CdFe2AsO4 (C2/c); r2SCAN+U; energy above the hull (EAH) 351 meV per atom; density 6.27 g/cm3
NaVIO6 (P312); DFT (r2SCAN); energy above the hull (EAH) 98 meV per atom; E_coh per atom 4.07 eV atom⁻¹; density 4.27 g/cm3; spin-orbit-corrected formation energy per atom -1.393 eV atom⁻¹
francium lithium telluride FrLiTe (P4/nmm); r2SCAN+rVV10; energy above the hull (EAH) 0.0 meV per atom; density 5.56 g/cm3; spin-orbit-corrected formation energy per atom -1.224 eV atom⁻¹
rubidium sodium zirconium telluride Rb2Na2ZrTe4 (C222); r2SCAN+rVV10; energy above the hull (EAH) 60 meV per atom; E_coh per atom 3.34 eV atom⁻¹; density 3.69 g/cm3; spin-orbit-corrected formation energy per atom -1.119 eV atom⁻¹
Ba5Pt2O9(O2) (C2/c); DFT (r2SCAN); energy above the hull (EAH) 3 meV per atom; E_coh per atom 4.92 eV atom⁻¹; density 7.40 g/cm3; spin-orbit-corrected formation energy per atom -2.004 eV atom⁻¹
terbium oxysulfide (P-3m1); DFT (r2SCAN) (remark: 4f levels left out); energy above the hull (EAH) 0.0 meV per atom; density 7.61 g/cm3; vs measured: density 7.66 g/cm³ (hexagonal)
radium lutetium plutonium oxide Ra2LuPuO6 (Fm-3m); r2SCAN+U; energy above the hull (EAH) 0.0 meV per atom; density 9.74 g/cm3
Cs2PtTe2 (Immm); r2SCAN+rVV10; energy above the hull (EAH) 0.0 meV per atom; E_coh per atom 3.52 eV atom⁻¹; density 6.35 g/cm3; spin-orbit-corrected formation energy per atom -0.960 eV atom⁻¹
TlVO2(TeO3) (Pna21); DFT (r2SCAN); energy above the hull (EAH) 0.0 meV per atom; E_coh per atom 4.63 eV atom⁻¹; density 6.18 g/cm3; spin-orbit-corrected formation energy per atom -1.692 eV atom⁻¹; vs measured: density 6.103 g/cm³ (single crystal, calculated from X-ray cell, X-ray diffraction)
ZrS4Cl6 (P-1); r2SCAN+rVV10; energy above the hull (EAH) 1 meV per atom; E_coh per atom 3.46 eV atom⁻¹; density 2.55 g/cm3
potassium actinium bismuth oxide K3Ac2BiO6 (C2/m); DFT (r2SCAN); energy above the hull (EAH) 63 meV per atom; E_coh per atom 4.74 eV atom⁻¹; density 6.33 g/cm3; spin-orbit-corrected formation energy per atom -2.286 eV atom⁻¹
silver iron indium oxide Ag2FeInO4 (P-3m1); r2SCAN+U; energy above the hull (EAH) 28 meV per atom; density 6.86 g/cm3
RbBSe3 (P21/c); r2SCAN+rVV10; energy above the hull (EAH) 0.0 meV per atom; E_coh per atom 3.71 eV atom⁻¹; density 4.19 g/cm3
barium strontium cobalt oxide Ba3SrCo4O12 (Pm); r2SCAN+U; energy above the hull (EAH) 9 meV per atom; density 5.91 g/cm3
cesium cadmium manganese bromide CsCd2MnBr8 (P-1); r2SCAN+U+rVV10; energy above the hull (EAH) 93 meV per atom; density 4.58 g/cm3
potassium gold sulfide KAu3S2 (P-3m1); r2SCAN+rVV10; energy above the hull (EAH) 31 meV per atom; E_coh per atom 3.52 eV atom⁻¹; density 7.55 g/cm3; spin-orbit-corrected formation energy per atom -0.421 eV atom⁻¹
Cs3Re2OCl10 (I4/mmm); r2SCAN+rVV10; energy above the hull (EAH) 45 meV per atom; E_coh per atom 3.76 eV atom⁻¹; density 4.02 g/cm3; spin-orbit-corrected formation energy per atom -1.612 eV atom⁻¹
C13H10ClNO2 (P-1); r2SCAN+rVV10; energy above the hull (EAH) 232 meV per atom; E_coh per atom 5.20 eV atom⁻¹; density 1.53 g/cm3
C2H4N8O2Rb2 (P21/c); r2SCAN+rVV10; energy above the hull (EAH) 162 meV per atom; E_coh per atom 4.39 eV atom⁻¹; density 2.56 g/cm3
silver zirconium chloride Ag3ZrCl7 (Cm); r2SCAN+rVV10; energy above the hull (EAH) 49 meV per atom; E_coh per atom 3.55 eV atom⁻¹; density 3.89 g/cm3
CuPdCl6 (C2/m); r2SCAN+U+rVV10; energy above the hull (EAH) 24 meV per atom; density 3.66 g/cm3
dolomite calcium magnesium dicarbonate; DFT (r2SCAN); energy above the hull (EAH) 0.0 meV per atom; E_coh per atom 5.93 eV atom⁻¹; density 2.88 g/cm3; vs measured: density 2.9 g/cm³ (dolomite, specific gravity)
Rb3U2Ge2O11 (P21/c); r2SCAN+U; energy above the hull (EAH) 0.0 meV per atom; density 5.38 g/cm3
lithium silver nickel fluoride LiAgNiF4 (Imma); r2SCAN+U; energy above the hull (EAH) 66 meV per atom; density 4.73 g/cm3